Computed values

Task: estimate the PET-OMat-S (machine-learned potential) result for AuSi4P2 (C2/m).
Answer: unit cell volume (Z = 2) 251.8 Å³